First-principles data

KIrCl6 (C2/c) / HSE06 / calculated bandgap energy: 1.21 eV
Ta3Se (P4/ncc) / r²SCAN+rVV10 / net magnetic moment μ: 0.00 μB per atom
Nb2S9 (P-1), Nb vacancy, site 2i at 0.41 0.4 0.36 / r²SCAN+rVV10 with HSE06 band edges (remark: further charges may be stable; From another starting structure this defect rearranged the whole cell, so a lower form exists, its energies are upper limits, and its levels may be wrong) / ε(+/0) − E_v: 0.07 eV / E_c − ε(+/0): 1.97 eV / ε(−/2−) − E_v: 1.38 eV / E_c − ε(−/2−): 0.66 eV
CaMg2As2 (0001) deposited on Li2O (111) / r²SCAN+rVV10 with HSE06 band edges / VBO (CaMg2As2 relative to Li2O): 3.13 eV / CBO (CaMg2As2 relative to Li2O): -1.70 eV
Pd8In2S (P4/mmm) / r²SCAN / closest Pd–S contact distance: 2.46 angstrom / closest Pd–In contact distance: 2.81 angstrom
Rh (001) on a Si3N4 (0001) (α-silicon nitride type) substrate / r²SCAN+rVV10 (remark: this method failed its lab check) / interfacial work of separation: 2.84 J/m^2 / min(W_sep, 2γ_metal): 2.84 J/m^2 / Young–Dupré contact angle: 94 degrees
Zr2NbRh5 (Pbam) / r²SCAN / density of states at the Fermi energy: 0.43 per eV per atom
BaIrZn2Sn (P4/mmm) / r²SCAN / reflectivity (450 nm): 42 % / reflectivity (550 nm): 39 % / reflectivity (633 nm): 42 % / reflectivity (650 nm): 42 %
ZnFeSnO4 (Imma) / r²SCAN+U and HSE06 / static ε_r: 10.2
PbFe3O(PO4)3 (P21/m) / r²SCAN+U / ⟨q_Bader⟩(Pb): 1.56 e / ⟨q_Bader⟩(Fe): 2.01 e / ⟨q_Bader⟩(P): 3.88 e / ⟨q_Bader⟩(O): -1.48 e
La3Mg5 (Im-3m) / r²SCAN / abs. cross section per particle volume (small sphere in water, 400–700 nm): 22 μm²/μm³ / abs. cross section per particle volume (small sphere in water, 700–1350 nm): 5.4 μm²/μm³
Gd2CF2 (P-3m1) / r²SCAN shifted to the HSE06 gap / index of refraction at 589 nm for light polarized perpendicular to the c-axis: 3.47 / refractive index n_c at 589 nm: 2.82
YSc2InN4 (Cmmm) / HSE06 / calculated bandgap energy: 1.83 eV
C15H15F3N2O2S (P-1) / r²SCAN+rVV10 / occupation n_2p per C atom: 2.6 / band center ε_2p − E_VBM of occupied C states: -5.35 eV / occupation n_1s per H atom: 0.7 / band center ε_1s − E_VBM of occupied H states: -5.77 eV / occupation n_2p per O atom: 4.5 / band center ε_2p − E_VBM of occupied O states: -4.18 eV
Na2UF8 (I4/mmm), Sm replacing Na / r²SCAN with HSE06 band edges (remark: further charges may be stable) / E_ZPL (hole capture, initial charge +1): 2.96 eV / relaxation energy for hole capture in charge state +1: 0.55 eV / avg. phonon energy (h⁺ capture at q = +1): 66 meV / lower bound on the Huang–Rhys factor S for hole capture in charge state +1: 8.2 / classical hole capture barrier (q = +1): 2.67 eV / luminescence band maximum for radiative capture of a hole by the defect with charge +1: 2.42 eV
Cu2BeSiSe4 (I-42m), Al on Be's site / HSE06 / ε(+/0) − E_v: 1.65 eV / E_c − ε(+/0): 0.05 eV
Ti2IrO5 (C2/m) / r²SCAN / average volume per atom: 11.8 Å3/atom
praseodymium oxysulphide (P-3m1) / GW (G0W0@r²SCAN) (remark: 4f levels left out) / calculated bandgap energy: 4.63 eV
RhPd2Cu (P4/mmm) / HSE06 / calculated bandgap energy: 0.00 eV
La4PtSe3 (Cmmm) / r²SCAN+rVV10 / bulk modulus: 71 GPa
(212)-oriented MnNi2Pt surface (P4/mmm) / r²SCAN / surface energy per unit area: 2.18 J/m^2
inverse spinel magnesium orthostannate (Imma), electron carriers / r²SCAN+SOC / peak thermoelectric power factor per relaxation time at 300 K: 2.4 ×10¹⁰ W/(m K² s) / peak thermoelectric power factor per relaxation time at 600 K: 6.6 ×10¹⁰ W/(m K² s) / peak thermoelectric power factor per relaxation time at 900 K: 12 ×10¹⁰ W/(m K² s)
Ba13Sn8Si6As22 (I-42m) / r²SCAN+rVV10 / elastic modulus c11: 68.6 GPa / elastic modulus c12: 24.2 GPa / elastic modulus c13: 30.8 GPa / elastic modulus c33: 41.8 GPa / elastic modulus c44: 26.7 GPa / elastic modulus c66: 18.8 GPa
Mg6PtAg2 (P-3m1), (10-10) surface, 8.1 Å film / HSE06 / calculated bandgap energy: 0.00 eV